ScHfFeRu in P4mm, #99 by DFT-r2SCAN → N(EF) with SOC 0.79 per eV per atom, cohesive energy with SOC 5.56 eV/atom